Compound	Symmetry	Theory	Interband imaginary permittivity ε″ at 0.5 eV	Interband imaginary permittivity ε″ at 0.75 eV	Interband imaginary permittivity ε″ at 1 eV	Interband imaginary permittivity ε″ at 1.25 eV	Interband imaginary permittivity ε″ at 1.5 eV	Interband imaginary permittivity ε″ at 2 eV
LuPdSn	P-62m	DFT (r2SCAN)	18	7.9	19	37	30	18
La8Zn2Ga	C2/m	DFT (r2SCAN)	96	66	49	41	35	25